Calculated properties

| crystal | symmetry | method | result |
|---|---|---|---|
| Ti-Ru compound Ti₃Ru | Cmcm | r2SCAN+rVV10 | cell volume 247.9 Å³; number of formula units Z 4 |
| Hf-Nb-W-In compound Hf₆Nb₂WIn₃ | Cmmm | r²SCAN | cell volume 493.7 Å³; number of formula units Z 2 |
| magnesium nitride (Mg₂N) | R3̄m | r²SCAN | cell volume (hexagonal axes, 9 atoms) 138.3 Å³ |
| Zr6GaZn | P-6m2 | N12 | cell volume 161.7 Å³; number of atoms in the cell 8; volume per atom 20.21 Å³ |
| cesium lanthanum actinium sulfide (Cs₃La₂AcS₆) | C2/m | r2SCAN+rVV10 | cell volume (Z = 2) 793.2 Å³; volume per atom 33.05 Å³ |
| cubic Zn₃N₂ | - | HSE | cell volume (80 atoms) 924.8 Å³ |
| MgCuAgIn | F-43m | r²SCAN | cell volume (Z = 4) 275.8 Å³ |
| Cr-W-Cu compound CrWCu₈ | P2/m | HSE | cell volume 124.2 Å³; number of formula units Z 1 |